Y$_3$RuO$_6$ in R-3, no. 148 / DFT-r2SCAN / Y c-axis RMS displacement at 298 K: 0.066 Å / 298 K rms displacement ⟨u_⊥c²⟩^(1/2) of yttrium atoms: 0.061 Å / Ru c-axis RMS displacement at 298 K: 0.057 Å / 298 K rms displacement ⟨u_⊥c²⟩^(1/2) of ruthenium atoms: 0.050 Å / O c-axis RMS displacement at 298 K: 0.079 Å / 298 K rms displacement ⟨u_⊥c²⟩^(1/2) of oxygen atoms: 0.074 Å
ordered Ta$_{0.5}$Nb$_{0.5}$As in Imm2, no. 44 / DFT-r2SCAN / 44 component of the elastic stiffness tensor in Voigt notation: 95.3 GPa / 55 component of the elastic stiffness tensor in Voigt notation: 97.2 GPa / 66 component of the elastic stiffness tensor in Voigt notation: 178 GPa